Calculated properties

formula	symmetry	functional	remark	mixing energy relative to HfNi2B2 and ZrNi2B2 in the I4/mmm structure [meV atom⁻¹]
HfZrNi4B4	Cmmm, No. 65	OFR2	doubtful: it includes the strain energy of another functional's geometry	0.675